[r2SCAN meta-GGA] Zn6Cu2Rh in C2/m: 46 component of the elastic stiffness tensor in Voigt notation = 5.7 GPa
[r2SCAN+U] ErFe3(BO3)4 in R32: 11 component of the elastic stiffness tensor in Voigt notation = 350 GPa, 12 component of the elastic stiffness tensor in Voigt notation = 185 GPa, 13 component of the elastic stiffness tensor in Voigt notation = 110 GPa, 33 component of the elastic stiffness tensor in Voigt notation = 225 GPa, 44 component of the elastic stiffness tensor in Voigt notation = 50.0 GPa, 14 component of the elastic stiffness tensor in Voigt notation = 28.9 GPa